Simulation summary

We ran DFT (r2SCAN) on Ba2PdCu3Ge4 in P-4m2 and found that its Ge 4s orbital occupancy per atom is 1.6, its E_F-referenced center of mass of the occupied Ge 4s partial DOS is -8.27 eV, its Ge 4p orbital occupancy per atom is 3.3 and its E_F-referenced center of mass of the occupied Ge 4p partial DOS is -2.59 eV.